Computed values

Ga₃AlSr₄Si₄H₄ [P3m1] by PBEsol => unit cell volume 290.1 Å³, number of formula units Z 1
manganese platinum sulfide (MnPtS₂) [P3̄m1] by PBE (remark: not the ground state) => unit cell volume 63.78 Å³, number of formula units Z 1
Ru₅Cu₂Al₇ intermetallic [P4/mmm] by PET-OMat-S (machine-learned potential) => unit cell volume (Z = 1) 188.9 Å³
Y16PdAl15O48 [P-1] by r2SCAN0 => unit cell volume (Z = 1) 810.4 Å³
MgLa3O [Pm-3m] by PET-OMAD-S (machine-learned potential) => unit cell volume 132.2 Å³, number of atoms in the cell 5, volume per atom 26.45 Å³
magnesium gallium germanide (Mg₂GaGe) [Amm2] by PBEsol => unit cell volume 156.9 Å³, number of atoms in the cell 8, volume per atom 19.61 Å³
Nb5Ti [C2/m] by r2SCAN => unit cell volume 214.3 Å³, number of formula units Z 2
VMn2Ge [P4/mmm] by PBEsol => unit cell volume (Z = 1) 46.31 Å³, volume per atom 11.58 Å³
copper cadmium selenide (Cu₂CdSe₆) [P2₁/c] by r2SCAN => unit cell volume (Z = 2) 379.6 Å³, volume per atom 21.09 Å³
magnesium silver tin selenide (MgAg₂SnSe₄) [I4̄2m] by LDA => unit cell volume (16 atoms) 424.1 Å³
Ge₃C [R3m] by PBEsol => unit cell volume (hexagonal axes, Z = 3) 204.8 Å³, volume per atom 17.07 Å³
Al₃Ga₂InAs₄Sb₂ [Cm] by PBEsol => unit cell volume (24 atoms) 613.6 Å³
Ga₃AlCo₂Ir₄Hf₂Ti₄ [Fmm2] by PET-OMat-S (machine-learned potential) => unit cell volume 976.4 Å³, number of formula units Z 4, volume per atom 15.26 Å³
barium magnesium gallium silicide (BaMg₂GaSi) [I4mm] by r2SCAN => unit cell volume 248.0 Å³, number of formula units Z 2
silver aluminum bismuth oxide (Ag₂AlBiO₄) [P2/m] by SevenNet-0 (machine-learned potential) => unit cell volume 117.3 Å³, number of atoms in the cell 8
VRu2Si [P4/mmm] by PET-OMAD-S (machine-learned potential) => unit cell volume (4 atoms) 50.52 Å³
Zr₅Ge₂Bi₂ [Cmce] by r2SCAN => unit cell volume (Z = 4) 797.0 Å³
GaAl2P3 [P3m1] by MACE-MPA-0+D3(BJ) (machine-learned potential) => unit cell volume (Z = 1) 121.2 Å³
NaCaBN2 [I-4m2] by PBE0 => unit cell volume 178.0 Å³, number of formula units Z 2, volume per atom 17.80 Å³
WCo₂Ni intermetallic [I4/mmm] by SevenNet-0 (machine-learned potential) => unit cell volume 94.77 Å³, number of formula units Z 2, volume per atom 11.85 Å³
Ta₃FeIr₄ intermetallic [Cmmm] by r2SCAN => unit cell volume (Z = 2) 245.9 Å³
barium silver tin arsenide (Ba₂Ag₂SnAs) [P6̄m2] by MACE-MPA-0 (machine-learned potential) => unit cell volume 185.5 Å³, number of atoms in the cell 6
ZrIr₂Pt intermetallic [P4/mmm] by PBEsol => unit cell volume 61.63 Å³, number of atoms in the cell 4
magnesiochromite (Cr₂MgO₄) by PBEsol => unit cell volume 570.1 Å³, number of atoms in the cell 56
stishovite (SiO₂) by r2SCAN => unit cell volume 46.74 Å³, number of formula units Z 2
ordered Si₀.₅Ge₀.₂₅Sn₀.₂₅ [Pmm2] by SevenNet-l3i5 (machine-learned potential) => unit cell volume 97.87 Å³, number of atoms in the cell 4
CdCu₂SiS₂Se₂ [Fmm2] by MACE-MPA-0 (machine-learned potential) => unit cell volume (Z = 4) 684.2 Å³
Pb₃GeSe₄ [P4/mmm] by PET-OMat-S (machine-learned potential) => unit cell volume (Z = 1) 227.6 Å³
Sr4RuO6 [R-3c] by r2SCAN => unit cell volume (hexagonal axes, Z = 6) 976.1 Å³
zirconium silver mercury antimonide (Zr₁₅Ag₂Hg₂Sb) [R3̄m] by r2SCAN+rVV10 => unit cell volume (hexagonal axes) 1278 Å³, number of atoms in the cell 60
gallium indium nitride (GaIn₄N₅) [Imm2] by PBEsol => unit cell volume 291.9 Å³, number of formula units Z 2
KClO₃ [I4̄2m] by r2SCAN => unit cell volume 706.0 Å³, number of formula units Z 8, volume per atom 17.65 Å³